compound; space group; theory; remark; result
NbNi; Pmma; DFT (r2SCAN); -; conventional cell volume (4 atoms) 56.18 Å³
Li3Cu2As2; R-3m; DFT (r2SCAN); -; conventional cell volume (hexagonal axes, 21 atoms) 323.6 Å³
samarium oxyfluoride (SmOF); Pnma, no. 62; DFT (r2SCAN); -; "conventional cell volume 158.6 Å³; number of atoms in the cell 12"
Ca2GeRh4Sb; Pmn21, no. 31; DFT (r2SCAN); -; "conventional cell volume 297.3 Å³; number of atoms in the cell 16; volume per atom 18.58 Å³"
CdO6TiW; P312, no. 149; DFT (LDA); -; conventional cell volume (9 atoms) 103.5 Å³
barium disilicide (BaSi2); P6/mmm, no. 191; optPBE-vdW; -; "conventional cell volume 77.41 Å³; number of formula units Z 1; volume per atom 25.80 Å³"
phosphorus trichloride (PCl3); P63, no. 173; r2SCAN+D3(BJ); -; conventional cell volume (8 atoms) 235.6 Å³
Ba2SrRe2O8; R-3m; hybrid DFT (HSE06); not the ground state; "conventional cell volume (hexagonal axes) 654.8 Å³; number of atoms in the cell 39; volume per atom 16.79 Å³"